## ScZr2MgN (P4/mmm), +0.8% biaxial strain in the (001) plane
DFT (PBEsol) results
density of states within about 0.2 eV of the Fermi level: 0.484 states/eV per atom
energy relative to the unstrained cell: 2.062 meV/atom
mean in-plane stress, positive in tension: 2.237 GPa

## Pr2SeH4 (R-3m)
DFT (PBEsol) results
density of states within about 0.2 eV of the Fermi level: 1.984 states/eV per atom
spin polarisation near the Fermi level: 100 %
largest spin moment on one atom: 1.856 μB

## Ti$_2$TaFe (P4/mmm)
r2SCAN meta-GGA results
density of states within about 0.2 eV of the Fermi level: 0.752 states/eV per atom
mean Fermi velocity: 3.500 10⁵ m/s

## Ni3In2Sn (P6/mmm)
HSE06 hybrid DFT results
density of states within about 0.2 eV of the Fermi level: 0.380 states/eV per atom

## SmInTeSe (R3m)
PBEsol+SOC results
density of states within about 0.2 eV of the Fermi level: 2.888 states/eV per atom
largest spin moment on one atom: 5.314 μB
largest orbital moment on one atom, in size: 2.074 μB

## Hf$_2$IrCu (Fm$\bar{3}$m), on the lattice of Hf2FeCu
AM05 results
density of states within about 0.2 eV of the Fermi level: 0.643 states/eV per atom
mean Fermi velocity: 4.552 10⁵ m/s

## Sr$_2$Ga$_2$Bi (Cmmm), on the lattice of Sr2Sn2Bi
HSE06 hybrid DFT results
density of states within about 0.2 eV of the Fermi level: 0.513 states/eV per atom

## Y$_4$SeS$_4$ (C2/m), on the lattice of Sc4SeS4
DFT (PBEsol) results
density of states within about 0.2 eV of the Fermi level: 0.284 states/eV per atom